| Crystal | Symmetry | Functional | Result |
|---|---|---|---|
| tetragonal Rb3Re2NCl10 | I4/mmm, No. 139 | r2SCAN+rVV10 shifted to the HSE06 gap | real part of the refractive index at 589 nm with the electric field perpendicular to c 2.00; RI at 589 nm (along c) 2.27 |
| triclinic KCu2HfBr8 | P-1, No. 2 | r2SCAN+rVV10 shifted to the HSE06 gap | refractive index at 589 nm for light polarized at 27° to b 1.50; refractive index n at 53° from [100] (λ = 589 nm) 1.94; refractive index n at 38° from [100] (λ = 589 nm) 2.09 |